Simulation summary

Within r2SCAN meta-GGA, OsSn2 [I4/mcm] is found to have a density of 11.94 g/cc, a cohesive energy Ec of 4.70 eV atom⁻¹ and a density of states at the Fermi energy of 0.385 per eV per atom. Within r2SCAN meta-GGA, RuB [I41md] is found to have a density of 9.22 g/cc, a cohesive energy Ec of 6.58 eV atom⁻¹ and a density of states at the Fermi energy of 0.32 per eV per atom. Within r2SCAN+rVV10, TlIrS₂ [R3̄m, No. 166] is found to have a density of 9.49 g/cc, an E_compound − E_competing phases of 38 meV per atom and a cohesive energy Ec of 4.47 eV atom⁻¹. 1T-nickel ditelluride [P3̄m1, No. 164] was studied in DFT (PBE), where its density equals 7.45 g/cc, its cohesive energy Ec equals 3.41 eV atom⁻¹ and its density of states at the Fermi energy equals 0.56 per eV per atom. When it is measured, the density is 7.575 g/cm³ (hexagonal, 300 K).